First-principles data

[r2SCAN+rVV10] Ga4Bi3As (P-43m), (110) surface: surface formation energy = 0.54 J m⁻²
[HSE12] Zr2CSi (P63/mmc): lowest q = 0 optical phonon frequency ν_opt (minus sign if imaginary) = 85.43 1/cm
[r2SCAN] L21 TmPd2Sn: highest phonon energy ħω_max = 19 meV
[r2SCAN] Ta3NiB3 (Cmcm): bulk modulus = 293 GPa
[HSE06] SrThV2O8 (I-4m2): E_f = -3.09 eV atom⁻¹
[r2SCAN] Nb2BS MAX phase: density of states at the Fermi energy = 0.32 per eV per atom
[r2SCAN] ZnInAlTe2Se2 (P1): powder SHG coefficient = 41.4 pm/V, largest nonlinear optical coefficient d with fundamental and second harmonic polarised in the same direction = 63.4 pm/V, nonlinear optical Miller delta δM = 0.164 pm/V
[r2SCAN+U] BaMo2O2(P2O7)2 (P21/c): magnitude of e²qQ/h at the Mo site = 2.38 MHz, maximum molybdenum nuclear quadrupole resonance (NQR) frequency = 0.646 MHz
[M06-SX] Sn9Si (R3m): calculated band gap Eg = 0.00 eV
[HSE06] HfSiO4 (Cmmm), (010) biaxial strain, ε = -2.4%: conduction-band effective mass = 0.59 m_e
[PBEsol] MgZnAl (P-62m), cadmium substitutional on magnesium, x_Cd = 11.1%: electronic density of states near the Fermi level (within about 0.4 eV) = 0.339 states/eV per atom
[r2SCAN+U] Cr4OF11 (C2): magnetic moment on the oxygen atom = -0.38 μ_B
[HSE06] Rb4P21I (Cmcm): calculated lowest direct bandgap = 1.99 eV, calculated energy gap including spin-orbit interaction = 1.90 eV, calculated smallest direct gap including spin–orbit coupling (SOC) = 1.99 eV
[r2SCAN] gamma-Si3N4: calculated band gap Eg = 4.03 eV [experiment: band gap 4.8 eV (c (cubic))]
[Boltzmann equation in r2SCAN, with Be's mass set to 65.4] BeGeN2 (Pna21), temperature: 300, mass of: Be, mass: 65.4: share of κ_lat due to interband phonon tunnelling at 300 K (r2SCAN, Boltzmann equation, mass substitution on one element) = 0.39 %, four-phonon contribution to the total scattering rate of heat-carrying phonons at 300 K with one element's mass modified (BTE, r2SCAN) = 2.3 %, phonon mean free path at 50% cumulative lattice thermal conductivity at 300 K (BTE, r2SCAN, one element's mass changed) = 179.5 nm, κph,a (300 K, r2SCAN BTE, modified mass for one atomic species) = 54.45 W/(m K), phonon thermal conductivity along the b axis at T = 300 K from r²SCAN Boltzmann transport calculations with the mass of one atomic species modified = 57.94 W/(m K), lattice thermal conductivity along the c axis at 300 K (BTE, r2SCAN, one element's mass modified) = 57.65 W/(m K)
[r2SCAN+rVV10] ThGeTe (I4/mmm): volume-normalized absorption cross section of a small nanosphere in water (400–700 nm) = 8.3 μm²/μm³, volume-normalized absorption cross section of a small nanosphere in water (700–1350 nm) = 9.0 μm²/μm³